Calculated properties

We ran GGA-PBE on scheelite-type strontium chromate(VI) and found that its net moment per formula unit is 0.00 μB.

We ran r2SCAN+rVV10 on BiVSe4 (space group #10) (remark: another spin order may be lower) and found that its net magnetic moment is 0.70 μB/formula unit.

When B7O9Cl3 (space group #146) is calculated with r²SCAN, the net moment is 0.00 μB/formula unit.

When Ge2V3C3Sn2 (space group P3m1) is calculated with MS2 (remark: another spin order may be lower), the total spin moment per formula unit is 5.58 μB.

We ran r2SCAN+rVV10 on Cs3VS4 (space group #217) and found that its magnetic moment is 0.00 μB/formula unit.

When Zr4Co3NiSi4 (space group #121) is calculated with GGA-PBEsol (remark: doubtful: the smearing may have much effect on the result; another spin order may be lower), the net magnetic moment is 2.51 μB/formula unit.

When RbTiTaO5 (space group #62) is calculated with HSE06+D3, the net moment m per formula unit is 0.00 μB.

When Sr2MgIrO6 (space group Fm-3m) is calculated with GGA-PBE (remark: not the ground state), the net moment is 1.89 μB/formula unit.

When RuRh7As4 (space group #215) is calculated with r²SCAN, the total magnetic moment is 0.00 μB/formula unit.

We ran GGA-PBEsol on NbMo3Se5Te3 (space group #156) and found that its net magnetic moment is 0.00 μB/formula unit.

When Os3S8 (space group #148) is calculated with r²SCAN, the magnetic moment per formula unit is 0.00 μB.

We ran GGA-PBEsol on B2 NiMn (space group #221) and found that its magnetic moment is 4.31 μB per formula unit.